{"compound": "Mg2HfGa5", "space_group": "P-1", "system": "neutral Ga interstitial, 32-atom cell", "method": "r2SCAN+SOC", "remark": "doubtful", "N(E) within ~0.4 eV of EF [states/eV per atom]": 0.316}
{"compound": "Ca5MgSe6", "space_group": "C2/m", "method": "r2SCAN and r2SCAN+rVV10", "highest infrared-active longitudinal optical mode frequency [cm⁻¹]": 279}
{"compound": "Ti3MgO6", "space_group": "R-3, No. 148", "method": "DFT (PBEsol)", "bulk modulus B0 [GPa]": 155}
{"compound": "AcNbO4", "space_group": "I41/a", "method": "r2SCAN meta-GGA", "ab-plane effective electron mass [mₑ]": 2.5, "electron effective mass along c [mₑ]": 14}
{"compound": "Cu7Pt5", "space_group": "C222, No. 21", "method": "r2SCAN meta-GGA", "DOS at the Fermi level (SOC included) [per eV per atom]": 0.36, "spin-orbit-corrected cohesive energy E_coh [eV/atom]": 4.56}
{"compound": "ZnMoTiHf", "space_group": "P4mm, No. 99", "method": "r2SCAN meta-GGA", "ħω_p (intraband, unscreened) [eV]": 4.49, "smallest principal Drude plasma energy ħω_p [eV]": 3.70, "lowest volume plasmon energy Ep [eV]": 18.09, "solar energy absorption of an opaque layer [%]": 44, "visible light transmittance of a 10 nm film [%]": 25, "spectral width of the hyperbolic regime [eV]": 0.00}
{"compound": "Ba3In2(HPO3)6", "space_group": "R-3", "method": "r2SCAN meta-GGA", "nearest-neighbour H–P distance [Å]": 1.40, "nearest-neighbour P–O distance [Å]": 1.51, "nearest-neighbour In–O distance [Å]": 2.09, "nearest-neighbour Ba–O distance [Å]": 2.75}
{"compound": "Sn3SrTe4", "space_group": "P4/mmm, No. 123", "system": "hole transport", "method": "HSE06 + SOC", "peak thermoelectric power factor per relaxation time at 300 K [×10¹⁰ W/(m K² s)]": 15, "peak thermoelectric power factor per relaxation time at 600 K [×10¹⁰ W/(m K² s)]": 32, "peak thermoelectric power factor per relaxation time at 900 K [×10¹⁰ W/(m K² s)]": 51}